DFT results

A15 Mo3Ge in Pm-3n | r2SCAN | formation energy per atom -0.16 eV/atom [observed: formation enthalpy -21 kJ/mol]
GaPt5P in P4/mmm, #123 | PBEsol | formation energy per atom -0.49 eV/atom
GaBa3O5 in I4/mcm, #140 | r2SCAN | formation energy per atom -2.52 eV/atom
CrCl3 (chromic chloride) in C2/m, #12 | revPBE+D3 (remark: D3 may have made this false) | formation energy per atom -1.31 eV/atom [observed: formation enthalpy -136.2 kcal/mol (violet form)]
VW3S8 in P-6m2, #187 | HSE06 (remark: doubtful: it includes the strain energy of another functional's geometry) | formation energy per atom -0.90 eV/atom
Ti2Ca3O7 in Cmc2_1, #36 | HSEsol | formation energy per atom -3.33 eV/atom [observed: formation enthalpy -3950.5 kJ/mol (298 K)]
Co9FeCr2 in P4/mmm, #123 | r2SCAN | formation energy per atom 0.12 eV/atom
CrEuPoO6 in P-31c, #163 | r2SCAN | formation energy per atom -1.93 eV/atom
MgAl2Se4 in Fd-3m | r2SCAN+rVV10 | formation energy per atom -1.12 eV/atom
HfZn2O4 in C2/m, #12 | r2SCAN0 | formation energy per atom -2.57 eV/atom
BiSc3Te2 in Immm, #71 | PET-OMAD-S (machine-learned potential) | formation energy per atom -1.06 eV/atom
Hf3Se4Te2 in P-3m1, #164 | r2SCAN+D3(BJ) | formation energy per atom -1.35 eV/atom